compound  space group  functional  remark  result
Al1 Cr1 N5 Sc3  P2/c  r²SCAN  -  cell volume 406.8 Å³; number of formula units Z 4; volume per atom 10.17 Å³
P2 Sb2 Ta1 Ti3  P3m1  PBEsol  -  unit cell volume (Z = 1) 141.1 Å³
Cu2 Th1  P6/mmm  r²SCAN  -  unit cell volume 57.57 Å³; number of atoms in the cell 3; volume per atom 19.19 Å³
Ba4LaO5  I4  PBEsol  -  volume of the conventional unit cell 393.3 Å³; number of atoms in the cell 20; volume per atom 19.67 Å³
Mn1 Rh2 Ta1  P4/mmm  HSE06  doubtful: it relaxed to a cell whose proportions differ from the given one's by over 8%  unit cell volume (4 atoms) 59.41 Å³
FeAsS4  C2/m  r2SCAN+rVV10  not the ground state  unit-cell volume 221.5 Å³; number of atoms in the cell 12
MgMoTeO6  P21212  r2SCAN+rVV10  -  unit cell volume (18 atoms) 232.2 Å³
Cd4 S1 Se3  P-43m  Stillinger-Weber (force field)  -  volume of the conventional unit cell 215.6 Å³; number of formula units Z 1
Co2 Fe3 Pt1  P4/mmm  PBE  -  volume of the conventional unit cell 73.95 Å³; number of atoms in the cell 6
Ge1 Y2  R-3m  LDA  -  unit-cell volume (hexagonal axes) 251.4 Å³; number of formula units Z 3; volume per atom 27.93 Å³
SnPb5Se5Te  P3m1  optB88-vdW  -  volume of the conventional unit cell 362.7 Å³; number of atoms in the cell 12
Y4TeS3  P63/mmc  r²SCAN  -  volume of the conventional unit cell 367.7 Å³; number of formula units Z 2; volume per atom 22.98 Å³
Cl2 Zn1  Pna21  PET-OMat-S+D3(BJ) (machine-learned potential)  -  conventional cell volume 296.8 Å³; number of atoms in the cell 12
Hf1 In7 O12  R-3  r²SCAN  -  unit-cell volume (hexagonal axes, 60 atoms) 802.2 Å³
Ni3 Pt1 Se1 Te3  P3m1  PBEsol  -  unit cell volume (Z = 1) 143.2 Å³
Ba5(PO4)3Cl  P63/m  r²SCAN  -  unit cell volume (Z = 2) 704.3 Å³; volume per atom 16.77 Å³
O12 Sb6 Te1  R-3  HSE06+D3  -  cell volume V (hexagonal axes) 950.0 Å³; number of atoms in the cell 57
Mg1 Ru2 Sc1 Zr2  P4mm  PBEsol  -  unit cell volume (6 atoms) 111.2 Å³
As4 Br1 O6 Tl1  P6/mmm  rev-vdW-DF2  -  volume of the unit cell 222.1 Å³; number of atoms in the cell 12; volume per atom 18.51 Å³
Ti2CuAl5  P4/mmm  r²SCAN  -  volume of the unit cell 119.4 Å³; number of formula units Z 1
Fe1 Mn1 Ni6  P4/mmm  LDA  -  cell volume 82.52 Å³; number of atoms in the cell 8
O6 Te1 Tl2  P321  r2SCAN+rVV10  -  cell volume 358.8 Å³; number of formula units Z 3
Mo1 Ru2  I4/mmm  PBEsol  -  cell volume V 84.31 Å³; number of atoms in the cell 6; volume per atom 14.05 Å³
Al2 La1 Lu1 O6  R32  PBEsol  -  cell volume V (hexagonal axes, 30 atoms) 309.6 Å³